Calculated properties

- Cs$_2$Rb$_3$AtO$_6$ in #12: HSE06 hybrid DFT theoretical min. direct gap 2.61 eV, theoretical band gap in the presence of spin-orbit coupling 2.65 eV, theoretical direct gap E$_g$,dir with spin-orbit coupling included 2.65 eV
- LaCoInO$_5$ in #2: r2SCAN+U total magnetic moment per atom 0.00 μ_B/atom
- CaWO$_4$ in #88, holes: r2SCAN + spin-orbit coupling 600 K Seebeck coefficient when doped to 1e+18 carriers per cubic centimeter 809 μV/K, 600 K Seebeck coefficient when doped to 1e+19 carriers per cubic centimeter 610 μV/K, 600 K Seebeck coefficient when doped to 1e+20 carriers per cubic centimeter 413 μV/K, 600 K Seebeck coefficient when doped to 1e+21 carriers per cubic centimeter 222 μV/K
- GaSiSb in #143: r2SCAN+rVV10 theoretical band gap E$_g$ 0.00 eV
- Zn$_2$Ti$_3$O$_8$ in #212, zinc vacancy: HSE06 hybrid DFT (remark: further charges may be stable) (2+/2−) level relative to the valence band maximum 1.56 eV, (2+/2−) level's depth below the conduction band minimum 2.85 eV
- C$_5$H$_{12}$MgN$_2$O$_9$ in #2: r2SCAN+rVV10 mean net atomic charge of N from Bader analysis -1.36 e, mean net atomic charge of H from Bader analysis 0.59 e, mean net atomic charge of Mg from Bader analysis 1.77 e, mean net atomic charge of C from Bader analysis 1.12 e, mean net atomic charge of O from Bader analysis -1.29 e
- Ca6Ag5Sn in Immm: r2SCAN meta-GGA modulus of elasticity in shear 20.3 GPa, elastic modulus 52.2 GPa, Poisson ratio 0.29, density 4.86 g cm⁻³, bulk modulus B 41.1 GPa, A$_U$ 0.32
- Ho3Cu3Sb4 in I-43d: r2SCAN meta-GGA root-mean-square displacement of Ho along one axis at 0 K 0.036 Å, root-mean-square displacement of Cu along one axis at 0 K 0.044 Å, root-mean-square displacement of Sb along one axis at 0 K 0.035 Å
- AlLa$_3$Y$_2$ in #123: SevenNet-0 (machine-learned potential) volume 32.6 Å^3/atom
- Mn$_3$Si$_2$Te$_6$ in #163: r2SCAN+rVV10 energy above the convex hull 30 meV atom⁻¹, energy of cohesion 3.51 eV/atom, density 5.40 g cm⁻³, formation energy per atom including spin-orbit coupling -0.316 eV/atom
- Ni2WO5 in P-1: r2SCAN+rVV10 volume 10.5 Å^3/atom
- LaNiPN in P4/nmm, (001) surface, ending in N over La: r2SCAN meta-GGA WF 2.00 eV
- La$_{14}$ScSn in #123: r2SCAN meta-GGA asymmetry parameter η of the Sc EFG tensor 0.00, asymmetry parameter η of the Sn EFG tensor 0.00
- RuAl(110) on C-ended W2C(110) (ζ-Fe2N structure): r2SCAN+rVV10 interfacial cleavage energy 3.80 J/m^2, W$_{adh}$ (upper limit 2 × metal surface energy) 3.80 J/m^2, contact angle 66 degrees, vertical distance across the interface 1.79 Å
- SrCu4Si in Cmmm: r2SCAN meta-GGA volume 15.7 Å^3/atom
- Ag (110)/tetragonal GeO$_2$ (110), fit 2: r2SCAN+rVV10 (remark: this method failed a lab check: work of separation) work of separation (WoS) 1.01 J/m^2
- La$_6$ZnAl$_3$ in #11: r2SCAN meta-GGA mean net atomic charge of La from Bader analysis 0.84 e, mean net atomic charge of Zn from Bader analysis -1.29 e, mean net atomic charge of Al from Bader analysis -1.25 e
- Co$_4$(C$_2$O$_4$)(PO$_4$)$_2$·2H$_2$O in #14: r2SCAN+U+rVV10 average volume of cobalt atoms by Bader partitioning 9.7 Å^3, average volume of hydrogen atoms by Bader partitioning 1.6 Å^3, average volume of carbon atoms by Bader partitioning 4.1 Å^3, average volume of phosphorus atoms by Bader partitioning 2.8 Å^3, average volume of oxygen atoms by Bader partitioning 14.1 Å^3
- Y$_4$Ni$_2$GaGe$_4$ in #12: r2SCAN meta-GGA free-carrier plasma energy without interband screening 2.62 eV, lowest of the three principal unscreened plasma energies 2.07 eV, first (lowest) plasmon energy 15.52 eV, solar-weighted absorptance of an optically thick sample 47 %, daylight transmittance of a 10 nm film 24 %, hyperbolic spectral bandwidth Δ(ħω) 0.00 eV
- CdMg2S2Se in R3m: HSE06 hybrid DFT lowest Γ-point phonon frequency excluding acoustic modes (imaginary reported as negative) 48.26 cm-1
- Dy$_2$Ni$_4$H in #44: r2SCAN meta-GGA (remark: 4f moments left out) total magnetic moment per atom 0.00 μ_B/atom
- UMoC2 in Pnma, (010) surface, 7.9 Å film: DFT (PBEsol) surface formation energy 3.24 J/m^2
- ZrTaIr$_2$ in #51: r2SCAN meta-GGA optical absorption per unit volume of a small spherical particle in water between 400 and 700 nm 11 μm²/μm³, optical absorption per unit volume of a small spherical particle in water between 700 and 1350 nm 5.1 μm²/μm³
- amorphous Hf80Al15Zr5 oxynitride with 27% N: r2SCAN+rVV10 (remark: a learned potential made the glass) mean Born effective charge of aluminum 2.97 e, mean Born effective charge of hafnium 4.85 e, mean Born effective charge of nitrogen -3.14 e, mean Born effective charge of oxygen -2.54 e, mean Born effective charge of zirconium 4.98 e